{"formula": "InGaZnO₄ (indium gallium zinc oxide)", "sg": "#10", "case": "Vac(Zn)-Ga(Zn), ordered alloy", "xc": "DFT-r2SCAN", "remark": "the host may rearrange around Ga_Zn–v_Zn(+2); a lower state of Ga_Zn–v_Zn(+2) may be missing", "metastable transition level above valence band (+2/+1) [eV]": 0.07}
{"formula": "HfZrO₄ (hafnium zirconate)", "sg": "#7", "case": "Mg(Hf)-Al(Hf), ordered alloy", "xc": "DFT-HSE06", "remark": "the host may rearrange around Al_Hf–Mg_Hf(-1)", "metastable transition level above valence band (-1/-2) [eV]": 2.06, "metastable transition level below conduction band (-1/-2) [eV]": 3.53}
{"formula": "wurtzite AlN", "sg": "P63mc", "case": "Sc on Al's site next to interstitial N", "xc": "DFT-r2SCAN", "metastable transition level above valence band (-2/-3) [eV]": 3.55}